Ca$_{2}$NiAgN (P4/mmm) by DFT (r2SCAN) → volume 18 Å³/atom
AgAl5Te8 (P-42m) by r2SCAN+SOC (remark: The undoped crystal's own electrons and holes change the coefficient by 10 μV/K or more up to 10¹⁸ per cm³ at 900 K, and the second set's often at heavier doping and lower temperature too. Those values hang on the gap, and on giving electrons and holes the same relaxation time. r2SCAN usually makes a gap too narrow. HSE06 gives these bands a gap of 1.63 eV) → undoped Seebeck coefficient with scattering by density of states (900 K) -394 μV/K
amorphous B61Si39 oxide by r2SCAN+rVV10 (remark: a learned potential made the glass) → density 1.972 g/cm³, Young's modulus 36.664 GPa, mean coordination of the cations 3.389, mean bond length 1.483 Å, formation energy -2.712 eV/atom
AgCuGa$_{2}$O$_{4}$ (P-6m2), Ag on the Cu site, at the allowed chemical potentials that minimize its formation energy by r2SCAN with HSE06 band edges → formation energy with Fermi level in mid gap 0.15 eV
TiVC (Pnma) by DFT (r2SCAN) (remark: metallic, and in good metals electrons carry most of the heat) → bulk over shear modulus 1.70, longitudinal sound speed 8.06 km/s, transverse sound speed 4.63 km/s, mean sound speed 5.14 km/s, Debye temperature 670 K, minimum lattice thermal conductivity 1.8 W/(m K)
K$_{3}$Cu$_{2}$InF$_{9}$ (C2/m) by DFT (r2SCAN) → formation energy -2.5 eV/atom
Ti$_{5}$NbSb$_{2}$ (P-4m2) by DFT (r2SCAN) → reflectance (450 nm) 50 %, reflectance (550 nm) 57 %, reflectance (633 nm) 59 %, reflectance (650 nm) 59 %
Si2C3 (Imm2) by r2SCAN+rVV10 → volume 10 Å³/atom
K$_{2}$ZnSn (Cmcm) by r2SCAN+SOC → r2SCAN gap with the coupling 0.43 eV
PdSiSe3 (C2/m), at 600 K by r2SCAN+rVV10 → frequency below which heat is carried in 100 nm grains (50%) 60 cm-1, frequency below which heat is carried in 100 nm grains (90%) 131 cm-1
Ag$_{4}$Zn$_{2}$Al (Cmmm) by DFT (r2SCAN) → shear modulus 30.1 GPa, Young's modulus 81.7 GPa, Poisson ratio 0.36, density 8.24 g/cm³, hydrostatic bulk modulus 94.1 GPa, universal anisotropy index 1.8
SrPd4O8 (R-3m), +3% biaxial strain in the (0001) plane by revTPSS → calculated band gap 0.0 eV